First-principles data

ZrCu5Zn7 (Imm2) by DFT-r2SCAN -> formation energy per atom -0.17 eV per atom
SrCaMnS3 (Pnma) by DFT-r2SCAN -> volume 22.8 Å3/atom
Ni2Ga2Ge (P-3m1) by DFT-r2SCAN -> modulus of rigidity (G) 66 GPa, Young's modulus of elasticity 170 GPa
Sc2RuPd (Fm-3m) by DFT-PBEsol -> bulk modulus B0 145 GPa
non-crystalline tin indium oxide (In/(Sn+In) = 0.46) by DFT-r2SCAN (remark: a learned potential made the glass) -> εs 16.011
Pnma NiSi(001) on top of P2_1/c HfO2(10-1) by r2SCAN+rVV10 -> shortest nearest-neighbour distance across the interface 1.66 Å, interfacial dipole energy 0.853 eV
ThTe2I2 (C2/m) by r2SCAN+rVV10 -> electron m* at 34° relative to the a axis 0.16 m_0, electron effective mass at 34° from c* 2.8 m_0, electron effective mass along the b axis 3.6 m_0
F-43m GaP(111)B/P6_3mc ZnS(0001)A [4H polytype] heterointerface by r2SCAN+rVV10 with HSE06 band edges -> barrier height for holes going from GaP to ZnS 0.73 eV, barrier height for electrons going from ZnS to GaP -0.50 eV [experiment: the interface of ZnS with GaP: valence band offset 0.83 eV (GaP's edge is the higher)]